{"formula": "barium trisulfide", "sg": "#113", "xc": "DFT (PBE)", "cell volume V [Å³]": 203.9, "number of atoms in the cell": 8}